scandium iron oxide (ScFeO3) (Amm2, #38) by HSE06 hybrid DFT (remark: not the ground state) → cell volume V 128.5 Å³, number of atoms in the cell 10
Sn3SiO8 (P2) by DFT (PBE) → cell volume V 136.0 Å³, number of formula units Z 1
thallium lutetium selenide (TlLuSe2) (R-3m, #166) by DFT (PBE) → cell volume V (hexagonal axes) 342.6 Å³, number of formula units Z 3, volume per atom 28.55 Å³
Cs2NaRuOF5 (I4mm, #107) by r2SCAN meta-GGA → cell volume V (Z = 2) 336.6 Å³
SrHfPdAs2 (I-4m2) by r2SCAN meta-GGA → cell volume V (Z = 2) 229.5 Å³
intermetallic Zr5NbAu2 (P-4m2, #115) by r2SCAN meta-GGA → cell volume V (8 atoms) 162.3 Å³
COSe (R3m, #160) by HSE06+D3 → cell volume V (hexagonal axes) 230.5 Å³, number of atoms in the cell 9, volume per atom 25.61 Å³
ZnTe (zinc telluride) (Cmcm, #63) by DFT (PBEsol) → cell volume V (Z = 4) 183.2 Å³